Calculated properties

Task: estimate the DFT (PBEsol) result for Pb5SSe3Te (R3m).
Answer: volume 29 Å³ per atom

Q: What does r²SCAN+rVV10 give for Cs2NaLiTe2 (P-4m2)?
A: The energy of formation is -1.2 eV per atom.

Task: estimate the a dielectric-dependent hybrid with spin–orbit coupling result for an Ag0.5Na0.5NbO3/Na0.5K0.5SbO3 heterostructure on a (001) Ag0.5Na0.5NbO3 substrate (remark: this method failed a lab check: barrier for electrons).
Answer: electron barrier from the first layer into the second -1.292 eV

Q: What does r2SCAN meta-GGA give for Co4Pt5 (I4/mmm) (remark: metallic, and in good metals electrons carry most of the heat)?
A: The electronic thermal conductivity by Wiedemann Franz at 300 K (PBEsol) is 96 W/(m K), the bulk over shear modulus is 2.52, the longitudinal sound speed is 4.56 km/s, the transverse sound speed is 2.32 km/s, the mean sound speed is 2.60 km/s, the Debye temperature is 325 K and the minimum lattice thermal conductivity is 0.90 W/(m K).

Task: estimate the HSEsol result for AuAgSb(110) surface (F-43m) (4.5 Å thick) (remark: doubtful).
Answer: work function 4.9 eV

Q: What does r2SCAN meta-GGA give for PbFCl-type LaSF?
A: The rms displacement along one axis at 298 K (La) is 0.075 Å, the rms displacement along one axis at 298 K (S) is 0.084 Å and the rms displacement along one axis at 298 K (F) is 0.096 Å.

Task: estimate the DD-RSH-CAM result for antisite germanium on the zirconium sublattice (Ge_Zr) in ZrGe₂O₆ (C2/c).
Answer: transition level above valence band (+2/+1) 1.46 eV, transition level below conduction band (+2/+1) 6.73 eV, transition level above valence band (+1/0) 2.31 eV, transition level below conduction band (+1/0) 5.89 eV, transition level above valence band (0/-2) 6.47 eV and transition level below conduction band (0/-2) 1.73 eV

Task: estimate the r²SCAN+rVV10 result for RbGa2Bi2 (I4/mmm).
Answer: plasma frequency 3.74 eV, rms Fermi velocity 11.6 ×10⁵ m/s, resistivity times mean free path 41.1 ×10⁻¹⁶ Ω m², lowest plasma frequency 0.80 eV, highest plasma frequency 4.54 eV and resistivity times mean free path along best axis 27.9 ×10⁻¹⁶ Ω m²

Task: estimate the r2SCAN meta-GGA result for CuIn₂ (P4/mmm) (remark: without LO-TO splitting).
Answer: top optical phonon 181 cm⁻¹

Q: What does r2SCAN meta-GGA give for CsNaRe2O8 (P-3m1)?
A: The field gradient Vzz (Cs) is -9.02 ×10²¹ V/m², the field gradient's asymmetry (Cs) is 0.00, the quadrupole coupling size (Cs) is 0.748 MHz, the highest NQR line (Cs) is 0.160 MHz, the field gradient Vzz (Na) is -0.194 ×10²¹ V/m² and the field gradient's asymmetry (Na) is 0.00.

Task: estimate the r2SCAN meta-GGA result for ScTaFe₄ (F-43m).
Answer: colour CIELAB (L*) 82, colour CIELAB (a*) 0.00, colour CIELAB (b*) 4 and colour CIELAB (C*) 4

Q: What does HSE03 give for Ta₃NbC₂N₂(11-20) surface (P-6m2) (7.4 Å thick)?
A: The theoretical band gap is 0.0 eV.

Q: What does r2SCAN meta-GGA give for Ca₂AgAl₇ (P-4m2)?
A: The nearest neighbours (Al–Al) is 2.56 Å, the nearest neighbours (Ag–Al) is 2.63 Å and the nearest neighbours (Ca–Al) is 3.27 Å.

Task: estimate the r2SCAN meta-GGA result for Au₅In (P-62m).
Answer: volume 18 Å³ per atom

Task: estimate the r²SCAN+rVV10 result for RbKAu₄As₂ (I-4).
Answer: nearest neighbours (Au–As) 2.43 Å, nearest neighbours (K–Au) 3.59 Å and nearest neighbours (Rb–Au) 3.61 Å

Task: estimate the r²SCAN+rVV10 result for CsNa₂BS₃ (Pmmn).
Answer: theoretical least direct gap 2.87 eV

Q: What does r2SCAN meta-GGA give for BaCaCuO₃ (C2/m) (evaluated at temperature T = 300 K)?
A: The lattice thermal conductivity (a) is 4.2 W/(m K), the lattice thermal conductivity (b) is 5.1 W/(m K) and the lattice thermal conductivity (c) is 3.2 W/(m K).

Task: estimate the rVV10 result for Heusler TiCo2Al (Fm-3m).
Answer: lowest optical phonon at the zone centre (negative if imaginary) 225.6 cm⁻¹

Task: estimate the PET-MAD-S 1.6 (machine-learned potential) result for Fr₃NaBrCl₃ (Amm2).
Answer: energy of formation -2.0 eV per atom

Task: estimate the r2SCAN meta-GGA result for MoPt₆Al (P4/mmm).
Answer: site moments (Mo) 0.93 μB

Q: What does HSE06 hybrid DFT give for Bi₃MnSe₆ (P2₁/m)?
A: The theoretical band gap is 0.0 eV.

Task: estimate the r2SCAN meta-GGA result for KNaS (Pnma) (evaluated at temperature T = 300 K).
Answer: cubic forces at classical thermal displacements percent of harmonic 24, four phonon percent of heat carrying phonons scattering 11 and tunnelling percent of conductivity 12

Q: What does r²SCAN+U, with HSE06's ε∞ give for Ti₆O₁₁ (P1)?
A: The static permittivity is 40.

Q: What does DFT (PBEsol) give for Mg₄VO₅ (I4/m) (remark: not the ground state)?
A: The shear modulus (Hill average) is 118.3 GPa, the Young's modulus (Hill average) is 286.8 GPa, the elastic constant C11 is 325.7 GPa, the elastic constant C12 is 89.10 GPa, the elastic constant C13 is 84.12 GPa and the elastic constant C33 is 330.7 GPa.

Q: What does r²SCAN+rVV10 give for C₁₇H₁₃BrN₄O₂S (P-1)?
A: The energy above hull is 257 meV/atom, the cohesive energy is 5.11 eV/atom and the density is 1.80 g/cm³.

Task: estimate the r2SCAN meta-GGA result for NiGe₂ (Fm-3m).
Answer: volume 15 Å³ per atom

Q: What does r2SCAN meta-GGA give for melt-quenched amorphous Ni₇₀Si₂₃B₇ (at.%) (remark: a learned potential made the glass)?
A: The density is 7.624 g/cm³, the mean coordination is 11.8, the mean bond length is 2.440 Å and the formation energy is -0.319 eV/atom.

Q: What does r2SCAN meta-GGA give for Mo₄N₃ (Imm2)?
A: The states at the Fermi level is 0.41 per eV per atom.

Task: estimate the r2SCAN meta-GGA result for TaVB₄ (P6/mmm).
Answer: density of states within about 0.2 eV of the Fermi level 0.374 states/eV per atom, Drude plasma energy (mean over directions) 6.636 eV, Drude plasma energy (in the basal plane) 6.802 eV, Drude plasma energy (along c) 6.292 eV, resistivity times mean free path, ρλ (mean over directions) 7.183 10⁻¹⁶ Ω m² and resistivity times mean free path, ρλ (in the basal plane) 6.824 10⁻¹⁶ Ω m²

Task: estimate the r2SCAN meta-GGA result for Sc₂TeS (R3m).
Answer: reflectance (450 nm) 31 %, reflectance (550 nm) 35 %, reflectance (633 nm) 44 % and reflectance (650 nm) 45 %

Task: estimate the strained cells' levels (r²SCAN, without spin-orbit coupling) result for Cu₂SiSe₃ (Cc).
Answer: electrons' deformation potential 6.8 eV

Task: estimate the r²SCAN+rVV10 result for the W(110)/B-terminated MgB₂(10−14) (aluminium diboride structure) interface (remark: this method failed its lab check).
Answer: work of separation 3.76 J/m², work of adhesion (at most twice the metal's surface energy) 3.76 J/m² and contact angle 92 degrees